compound; symmetry; theory; result
BaIn2P2; R-3m; r²SCAN; "cell volume (hexagonal axes) 422.3 Å³; number of formula units Z 3"
orthorhombic CuGaPCl; I212121, no. 24; GGA-PBE; "cell volume (16 atoms) 351.1 Å³; volume per atom 21.94 Å³"
tetragonal Pt2Sn; I4/mmm, no. 139; r²SCAN; "cell volume 115.6 Å³; number of formula units Z 2; volume per atom 19.27 Å³"
cubic BiPdSe; F-43m, no. 216; r²SCAN; "cell volume 281.9 Å³; number of atoms in the cell 12"
monoclinic PdBr2; C2/c, no. 15; PBE+D3(BJ); "cell volume (12 atoms) 321.4 Å³; volume per atom 26.79 Å³"
SrMg2P2; I4/mmm; MACE-MPA-0 (machine-learned potential); "cell volume (10 atoms) 226.4 Å³; volume per atom 22.64 Å³"
rhombohedral HgS; R3m, no. 160; vdW-DF-C09; "cell volume (hexagonal axes) 470.7 Å³; number of formula units Z 9"
orthorhombic ordered Cd0.25Mg0.5Zn0.25Te; Pmm2, no. 25; PET-OMat-S (machine-learned potential); "cell volume 269.4 Å³; number of atoms in the cell 8"
Ca4MgCdP2As2; Cm; r²SCAN; "cell volume 493.5 Å³; number of formula units Z 2"
tetragonal HfZrSn2Si4O16; P-4m2, no. 115; MACE-MPA-0 (machine-learned potential); "cell volume 266.2 Å³; number of formula units Z 1"
trigonal Pd2AuCuSn4; P-31m, no. 162; r2SCAN+SOC; "cell volume 487.7 Å³; number of atoms in the cell 24; volume per atom 20.32 Å³"
cubic Zr3SnO; Pm-3m, no. 221; HSE; "cell volume 89.80 Å³; number of formula units Z 1; volume per atom 17.96 Å³"
monoclinic Ca2AgAu3; Cm, no. 8; r²SCAN; "cell volume 269.4 Å³; number of atoms in the cell 12"
tetragonal ordered Hf0.25Ti0.75N; P4/mmm, no. 123; GGA-PBE; cell volume (8 atoms) 81.94 Å³
rhombohedral BaMgF4; R-3m, no. 166; SevenNet-0 (machine-learned potential); cell volume (hexagonal axes, Z = 3) 275.6 Å³
MgIn2ZnF6; Fm-3m; r²SCAN; "cell volume 548.9 Å³; number of formula units Z 4"